{"formula": "triclinic Li3Ge4Cl11", "sg": "P-1, #2", "xc": "r²SCAN+D4", "cell volume per atom [Å³ per atom]": 24.2}